Sr3Al2Si4 (C2/m, No. 12) was studied in r²SCAN, where its occupation n_3p per Al atom equals 2.6, its normalized first moment of the occupied Al 3p projected density of states about E_F equals -3.27 eV, its occupation n_3p per Si atom equals 3.4 and its normalized first moment of the occupied Si 3p projected density of states about E_F equals -3.36 eV.
Within r²SCAN, MoNiPdPt (P4mm, No. 99) is found to have an occupation n_4d per Mo atom of 5.2, a normalized first moment of the occupied Mo 4d projected density of states about E_F of -3.06 eV, an occupation n_3d per Ni atom of 8.8, a normalized first moment of the occupied Ni 3d projected density of states about E_F of -1.93 eV, an occupation n_4d per Pd atom of 9.3 and a normalized first moment of the occupied Pd 4d projected density of states about E_F of -2.83 eV.
Within r²SCAN+rVV10, SnS (Fddd, No. 70) is found to have an occupation n_5s per Sn atom of 1.8, an occupied Sn 5s band center relative to the valence band maximum of -6.20 eV, an occupation n_5p per Sn atom of 1.7, an occupation n_3p per S atom of 4.6 and an occupied S 3p band center relative to the valence band maximum of -3.74 eV.
Within r²SCAN, BaRh2Ge2 (P21/c, No. 14) is found to have an occupation n_4p per Ge atom of 2.9 and a normalized first moment of the occupied Ge 4p projected density of states about E_F of -3.23 eV.
Within r²SCAN, Sr3(SeO3)2I2 (C2, No. 5) is found to have an occupation n_4p per Se atom of 2.1, an occupied Se 4p band center relative to the valence band maximum of -5.09 eV, an occupation n_5p per I atom of 5.7, an occupied I 5p band center relative to the valence band maximum of -1.02 eV, an occupation n_2p per O atom of 5.0 and an occupied O 2p band center relative to the valence band maximum of -2.87 eV.
ordered BaAu2In0.5Al1.5 (P-4m2, No. 115) was studied in r²SCAN, where its occupation n_5p per Ba atom equals 6.0, its normalized first moment of the occupied Ba 5p projected density of states about E_F equals -13.48 eV, its occupation n_5d per Au atom equals 9.6, its normalized first moment of the occupied Au 5d projected density of states about E_F equals -5.04 eV, its occupation n_5s per In atom equals 1.4 and its normalized first moment of the occupied In 5s projected density of states about E_F equals -5.46 eV.
Cu3P2Se8 (P-3m1, No. 164) was studied in r²SCAN+rVV10, where its occupation n_3d per Cu atom equals 9.6, its occupied Cu 3d band center relative to the valence band maximum equals -2.91 eV, its occupation n_3p per P atom equals 2.9, its occupation n_4p per Se atom equals 4.5 and its occupied Se 4p band center relative to the valence band maximum equals -3.30 eV.
Within r²SCAN, NiRh2Zn3 (P-3m1, No. 164) is found to have an occupation n_3d per Ni atom of 9.0, a normalized first moment of the occupied Ni 3d projected density of states about E_F of -1.35 eV, an occupation n_4d per Rh atom of 8.8, a normalized first moment of the occupied Rh 4d projected density of states about E_F of -2.15 eV, an occupation n_3d per Zn atom of 10 and a normalized first moment of the occupied Zn 3d projected density of states about E_F of -6.92 eV.
Within r²SCAN, La2Pt4AgSn3 (P-4m2, No. 115) is found to have an occupation n_5d per La atom of 2.0, a normalized first moment of the occupied La 5d projected density of states about E_F of -2.47 eV, an occupation n_4f per La atom of 0.2, a normalized first moment of the occupied La 4f projected density of states about E_F of -1.84 eV, an occupation n_5d per Pt atom of 9.1 and a normalized first moment of the occupied Pt 5d projected density of states about E_F of -3.30 eV.
Pd3Pt4Cu2 (C2/m, No. 12) was studied in r²SCAN, where its occupation n_4d per Pd atom equals 9.3, its normalized first moment of the occupied Pd 4d projected density of states about E_F equals -2.87 eV, its occupation n_5d per Pt atom equals 9.0, its normalized first moment of the occupied Pt 5d projected density of states about E_F equals -3.12 eV, its occupation n_3d per Cu atom equals 9.7 and its normalized first moment of the occupied Cu 3d projected density of states about E_F equals -2.16 eV.
GaAlS3 (Cmc21, No. 36) was studied in r²SCAN+rVV10, where its occupation n_4s per Ga atom equals 0.9, its occupied Ga 4s band center relative to the valence band maximum equals -7.35 eV, its occupation n_4p per Ga atom equals 1.7, its occupation n_3p per Al atom equals 1.7, its occupation n_3p per S atom equals 4.6 and its occupied S 3p band center relative to the valence band maximum equals -2.50 eV.
Within r²SCAN, α-Li3N is found to have an occupation n_2p per N atom of 4.9 and an occupied N 2p band center relative to the valence band maximum of -1.11 eV.
Within r²SCAN, Mg8AuGa2 (Immm, No. 71) is found to have an occupation n_5d per Au atom of 9.8, a normalized first moment of the occupied Au 5d projected density of states about E_F of -5.29 eV, an occupation n_4s per Ga atom of 1.7, a normalized first moment of the occupied Ga 4s projected density of states about E_F of -6.53 eV, an occupation n_4p per Ga atom of 3.9 and a normalized first moment of the occupied Ga 4p projected density of states about E_F of -2.57 eV.
CuPdSe (C2/m, No. 12) was studied in r²SCAN, where its occupation n_3d per Cu atom equals 9.7, its normalized first moment of the occupied Cu 3d projected density of states about E_F equals -2.71 eV, its occupation n_4d per Pd atom equals 9.3, its normalized first moment of the occupied Pd 4d projected density of states about E_F equals -2.71 eV, its occupation n_4p per Se atom equals 4.4 and its normalized first moment of the occupied Se 4p projected density of states about E_F equals -4.23 eV.
Within r²SCAN, Mg3Pd4In4 (Immm) is found to have an occupation n_4d per Pd atom of 9.5, a normalized first moment of the occupied Pd 4d projected density of states about E_F of -3.21 eV, an occupation n_5s per In atom of 1.2, a normalized first moment of the occupied In 5s projected density of states about E_F of -5.60 eV, an occupation n_5p per In atom of 2.2 and a normalized first moment of the occupied In 5p projected density of states about E_F of -3.32 eV.
Within r²SCAN, Sc2NiSi (Amm2, No. 38) is found to have an occupation n_3d per Sc atom of 1.8, a normalized first moment of the occupied Sc 3d projected density of states about E_F of -1.82 eV, an occupation n_3d per Ni atom of 8.9, a normalized first moment of the occupied Ni 3d projected density of states about E_F of -2.04 eV, an occupation n_3p per Si atom of 3.4 and a normalized first moment of the occupied Si 3p projected density of states about E_F of -2.77 eV.
Within r²SCAN, Mg4Au3Bi (R-3m, No. 166) is found to have an occupation n_5d per Au atom of 9.8, a normalized first moment of the occupied Au 5d projected density of states about E_F of -5.01 eV, an occupation n_6s per Bi atom of 1.9, a normalized first moment of the occupied Bi 6s projected density of states about E_F of -11.19 eV, an occupation n_6p per Bi atom of 4.6 and a normalized first moment of the occupied Bi 6p projected density of states about E_F of -2.66 eV.
Within r²SCAN, V4WMn5 (P4/mmm, No. 123) is found to have an occupation n_3d per V atom of 3.9, a normalized first moment of the occupied V 3d projected density of states about E_F of -2.02 eV, an occupation n_5d per W atom of 5.1, a normalized first moment of the occupied W 5d projected density of states about E_F of -2.79 eV, an occupation n_3d per Mn atom of 5.8 and a normalized first moment of the occupied Mn 3d projected density of states about E_F of -2.47 eV.
ordered TiRhSb0.5As0.5 (Pm, No. 6) was studied in r²SCAN, where its occupation n_5p per Sb atom equals 3.7, its occupied Sb 5p band center relative to the valence band maximum equals -3.53 eV, its occupation n_4s per As atom equals 1.6, its occupied As 4s band center relative to the valence band maximum equals -11.57 eV, its occupation n_4p per As atom equals 3.8 and its occupied As 4p band center relative to the valence band maximum equals -3.68 eV.
Within r²SCAN, TiPd3In (C2/m) is found to have an occupation n_5p per In atom of 2.2 and a normalized first moment of the occupied In 5p projected density of states about E_F of -3.43 eV.
Within r²SCAN, InAlSn (F-43m) is found to have an occupation n_5s per Sn atom of 1.5, a normalized first moment of the occupied Sn 5s projected density of states about E_F of -6.96 eV, an occupation n_5p per Sn atom of 2.4 and a normalized first moment of the occupied Sn 5p projected density of states about E_F of -3.30 eV.
Within r²SCAN, Ca2Co2Ge2C (C2/m, No. 12) is found to have an occupation n_2p per C atom of 3.4 and a normalized first moment of the occupied C 2p projected density of states about E_F of -3.93 eV.
Within r²SCAN+rVV10, C9H18N2O3S (P-1) is found to have an occupation n_2p per N atom of 3.0, an occupied N 2p band center relative to the valence band maximum of -5.82 eV, an occupation n_3p per S atom of 1.3 and an occupied S 3p band center relative to the valence band maximum of -5.64 eV.
Within r²SCAN, Y2PtAg (Fm-3m, No. 225) is found to have an occupation n_4d per Y atom of 2.1, a normalized first moment of the occupied Y 4d projected density of states about E_F of -2.45 eV, an occupation n_5d per Pt atom of 9.0, a normalized first moment of the occupied Pt 5d projected density of states about E_F of -3.42 eV, an occupation n_4d per Ag atom of 9.7 and a normalized first moment of the occupied Ag 4d projected density of states about E_F of -5.51 eV.